DFT results

- W2Mo2NbCrC6 (Cm), -3.6% biaxial strain in the (001) plane: DFT-r2SCAN longest W bond length in the first coordination shell 2.151 Å, strain component in the direction normal to (001) 2.564 %